{"compound": "plattnerite (PbO2)", "method": "PET-OMATPES (a learned potential that was trained on r²SCAN), at its own relaxed structure and not DFT's", "formation energy from the elements [eV per atom]": -0.94, "observed": "formation enthalpy -277.4 kJ/mol (plattnerite, 298.15 K)"}
{"compound": "LiAlS2", "space_group": "I-42d", "method": "SCAN+rVV10", "formation energy from the elements [eV per atom]": -1.54}
{"compound": "Ru2Ir3B3", "space_group": "P6_3/mmc, #194", "method": "DFT (r2SCAN)", "formation energy from the elements [eV per atom]": -0.23}
{"compound": "Hf4PtPd", "space_group": "P4/mmm", "method": "hybrid DFT (HSE06)", "remark": "doubtful: it includes the strain energy of another functional's geometry", "formation energy from the elements [eV per atom]": -0.70}
{"compound": "Ag8CuBi3", "space_group": "P3m1, #156", "method": "SevenNet-0 (machine-learned potential)", "formation energy from the elements [eV per atom]": 0.17}
{"compound": "MgCdSi2As4", "space_group": "I-4", "method": "DFT-PBEsol", "formation energy from the elements [eV per atom]": -0.20}
{"compound": "GeCO2Cl", "space_group": "C2/m, #12", "method": "r²SCAN+rVV10", "formation energy from the elements [eV per atom]": -1.12}
{"compound": "CaPd3Al2", "space_group": "P6/mmm", "method": "DFT (r2SCAN)", "formation energy from the elements [eV per atom]": -0.87}
{"compound": "C16H20CoN14S2", "space_group": "P-1, #2", "method": "r²SCAN+rVV10", "formation energy from the elements [eV per atom]": -0.01}
{"compound": "Li2Cu4AlSi", "space_group": "P4/mmm, #123", "method": "DFT (r2SCAN)", "formation energy from the elements [eV per atom]": -0.21}
{"compound": "CdGa2SeS3", "space_group": "P1", "method": "DFT (r2SCAN)", "formation energy from the elements [eV per atom]": -0.82}
{"compound": "Y6PtBi2", "space_group": "P-62m", "method": "r²SCAN+rVV10", "formation energy from the elements [eV per atom]": -0.86}
{"compound": "Zn6S2Te3Se", "space_group": "Cm, #8", "method": "DFT-PBEsol", "formation energy from the elements [eV per atom]": -0.53}
{"compound": "YPtGaO5", "space_group": "Pbam, #55", "method": "r²SCAN+U", "formation energy from the elements [eV per atom]": -2.24}
{"compound": "In2TeSe", "space_group": "P-6m2", "system": "P-6m2 order with 0% unlike pairs", "method": "DFT (LDA)", "remark": "doubtful: it includes the strain energy of another functional's geometry", "formation energy from the elements [eV per atom]": -0.38}
{"compound": "TlZrTaO6", "space_group": "P4_2nm, #102", "method": "DFT (r2SCAN)", "formation energy from the elements [eV per atom]": -2.63}